First-principles data

Q: What does r2SCAN give for CsPbI3 in P4/mbm?
A: The unit cell volume is 494.9 Å³ and the number of atoms in the cell is 10.

Task: estimate the r2SCAN result for KBr in R3m.
Answer: unit cell volume (hexagonal axes, Z = 6) 435.1 Å³

Q: What does SOGGA11 give for monoclinic Hf₃N₄ in C2/m, no. 12?
A: The unit cell volume (Z = 2) is 184.5 Å³.

Task: estimate the LDA result for cubic VRhGe in F4̄3m, no. 216.
Answer: unit cell volume (Z = 4) 184.2 Å³

Task: estimate the r2SCAN+rVV10 result for orthorhombic Na₃OsCl₈ in C222, no. 21.
Answer: unit cell volume (Z = 2) 633.1 Å³

Task: estimate the PBEsol+D3 result for Na2BrI in P4/mmm.
Answer: unit cell volume (4 atoms) 113.6 Å³ and volume per atom 28.39 Å³

Q: What does MACE-MPA-0 (machine-learned potential) give for tetragonal NiRh₄Al₅ in P4/m, no. 83?
A: The unit cell volume (10 atoms) is 132.7 Å³.

Q: What does r2SCAN give for CdZn2O3 in Cmc21?
A: The unit cell volume is 314.4 Å³ and the number of formula units Z is 4.